Calculated properties

compound	space group	functional	calculated smallest direct gap [eV]
AgTlSe	Pnma, No. 62	LDA	0.471